DFT results

With DFT-HSE06, we obtain for AlB2P3 in P3m1 a cell volume V (Z = 1) of 85.68 Å³ and a volume per atom of 14.28 Å³. With rVV10, we obtain for Heusler ScPd2In a unit cell volume of 289.8 Å³ and a number of atoms in the cell of 16. With PET-OMAD-S (machine-learned potential), we obtain for In5N2P2Sb in I-4m2 a unit cell volume of 449.2 Å³ and a number of atoms in the cell of 20. With SevenNet-0 (machine-learned potential), we obtain for CrTi2NbN4 (chromium titanium niobium nitride) in R3m a unit cell volume (hexagonal axes) of 236.9 Å³ and a number of formula units Z of 3.